First-principles data

With DFT (r2SCAN), we obtain for AgGa<sub>4</sub>Al<sub>7</sub> (space group No. 164) (remark: metallic, and in good metals electrons carry most of the heat) a B/G of 3.92, a longitudinal acoustic velocity of 4.76 km/s, a sound velocity v<sub>T</sub> (shear mode) of 2.08 km/s, an average elastic wave velocity v<sub>m</sub> of 2.35 km/s, a θ<sub>D</sub> of 275 K and a κ<sub>min</sub> of 0.77 W/m·K.

Calculations on Sr2CoWO6 (space group P-1) with r2SCAN+U yield a 44 component of the elastic stiffness tensor in Voigt notation of 36.1 GPa, a 55 component of the elastic stiffness tensor in Voigt notation of 52.1 GPa, a 66 component of the elastic stiffness tensor in Voigt notation of 69.5 GPa, a 14 component of the elastic stiffness tensor in Voigt notation of 16.4 GPa, a 15 component of the elastic stiffness tensor in Voigt notation of -3.5 GPa and a 16 component of the elastic stiffness tensor in Voigt notation of -15.2 GPa.

Calculations on Co<sub>4</sub>Pd<sub>6</sub>Pt<sub>4</sub>Be (space group No. 139) (double counting: fixed, bands: r2scan, kelvin: 600) with r2SCAN+DMFT at 600 K with a fixed double counting, paramagnetic yield a charge gap of the paramagnetic DMFT solution of 0.0 eV, a largest dynamically screened local magnetic moment along a single axis in the paramagnetic phase (DMFT) of 0.94 μB and a maximum instantaneous local moment along a single axis (DMFT) of 1.69 μB.

With DFT (r2SCAN), we obtain for Sr<sub>2</sub>Zn<sub>3</sub>Ga<sub>2</sub> (space group No. 12) a mean net atomic charge of Sr from Bader analysis of 1.36 e, a mean net atomic charge of Zn from Bader analysis of -0.43 e and a mean net atomic charge of Ga from Bader analysis of -0.72 e.

With r2SCAN with HSE06 band edges, we obtain for La on Sr's site in Sr2MgH6 (space group P-3m1) (remark: further charges may be stable) a no. of unpaired electrons for defect charge +1 of 0.00 and a no. of unpaired electrons for defect charge 0 of 1.

Calculations on Sr<sub>2</sub>Pd<sub>2</sub>Ag (space group No. 71) with PET-OMAD-S (machine-learned potential) yield a lowest zone-center optical phonon frequency (negative if imaginary) of 71.96 cm-1.

With r2SCAN+rVV10, we obtain for RbVSe2 (space group Fddd) a shear elastic modulus of 8.7 GPa, an elastic modulus of 22.6 GPa, a Poisson's ratio of 0.30, a mass density of 4.03 g/cm³, an incompressibility K of 17.7 GPa and a universal anisotropy of 1.5.

Calculations on CsNpTeSe (space group No. 160) with r2SCAN+rVV10 yield a per-atom electron population of the occupied Cs(5p) states of 6.0, a centre of gravity of the occupied Cs 5p states with respect to the top of the valence band of -9.60 eV, a per-atom electron population of the occupied Np(6d) states of 1.9, a per-atom electron population of the occupied Np(5f) states of 4.2, a centre of gravity of the occupied Np 5f states with respect to the top of the valence band of -0.72 eV and a per-atom electron population of the occupied Te(5s) states of 1.7.